vdW-DF3-opt1 run on Ba3GeO (Pm-3m) finished: unit cell volume (5 atoms) = 149.6 Å³
r²SCAN run on BaPoTeO6 (P312) finished: unit cell volume (9 atoms) = 155.0 Å³
r²SCAN run on MnOsSi4 (manganese osmium silicide) (P4/mmm) finished: unit cell volume = 82.37 Å³, number of formula units Z = 1, volume per atom = 13.73 Å³
WC run on NiCu intermetallic (Cmmm) finished: unit cell volume = 43.44 Å³, number of atoms in the cell = 4
PET-OMAD-S (machine-learned potential) run on BiTe3 (R3m) finished: unit cell volume (hexagonal axes) = 370.3 Å³, number of formula units Z = 3, volume per atom = 30.86 Å³
GGA-PBE run on YScB2O6 (R-3) finished: unit cell volume (hexagonal axes) = 333.2 Å³, number of formula units Z = 3
r²SCAN run on InGeTe (R-3m) finished: unit cell volume (hexagonal axes) = 580.7 Å³, number of formula units Z = 6
optB88-vdW run on Heusler LiAg2In (Fm-3m) finished: unit cell volume (Z = 4) = 290.6 Å³
r²SCAN run on Ta4CuGa intermetallic (I422) finished: unit cell volume = 196.5 Å³, number of atoms in the cell = 12
PET-OMat-S (machine-learned potential) run on Li2CrInO4 (lithium chromium indium oxide) (C2/m) finished: unit cell volume = 167.0 Å³, number of formula units Z = 2, volume per atom = 10.44 Å³
PET-OMAD-S (machine-learned potential) run on MgCdSSe (Cm) finished: unit cell volume = 607.9 Å³, number of formula units Z = 6
GGA-PBE run on SiC7 (P-43m) finished: unit cell volume (8 atoms) = 55.30 Å³
optB86b-vdW run on Ti4Ga3 intermetallic (P6/mmm) finished: unit cell volume (7 atoms) = 108.4 Å³
PET-OMAD-S (machine-learned potential) run on Nb3CN2 (P6322) finished: unit cell volume = 127.0 Å³, number of formula units Z = 2
optB86b-vdW run on chalcopyrite AgFeSe2 finished: unit cell volume = 374.9 Å³, number of formula units Z = 4, volume per atom = 23.43 Å³
PET-OMat-S (machine-learned potential) run on FePd6Ag intermetallic (P4/mmm) finished: unit cell volume = 122.1 Å³, number of atoms in the cell = 8
r²SCAN run on NiTl2F6 (nickel thallium fluoride) (P-3m1) finished: unit cell volume = 130.6 Å³, number of formula units Z = 1, volume per atom = 14.51 Å³
r²SCAN+D4 run on 1T-titanium disulphide (P-3m1) finished: unit cell volume = 58.44 Å³, number of atoms in the cell = 3, volume per atom = 19.48 Å³
GGA-PBE run on Sn2GeSi (R3m) finished: unit cell volume (hexagonal axes) = 347.9 Å³, number of formula units Z = 3, volume per atom = 28.99 Å³
GGA-PBEsol run on BaPdCl4 (Pbcn) finished: unit cell volume = 631.9 Å³, number of formula units Z = 4, volume per atom = 26.33 Å³
r²SCAN run on LaLuAl2O6 (lanthanum lutetium aluminum oxide) (P4/mmm) finished: unit cell volume (Z = 1) = 103.1 Å³
r²SCAN+U run on K2BaPuBr8 (potassium barium plutonium bromide) (P2/m) finished: unit cell volume = 486.6 Å³, number of atoms in the cell = 12, volume per atom = 40.55 Å³
r²SCAN run on MgTeO4 (P2/c) finished: unit cell volume (Z = 2) = 132.1 Å³
GGA-PBEsol run on Si2CGe (Fmm2) finished: unit cell volume (Z = 4) = 260.5 Å³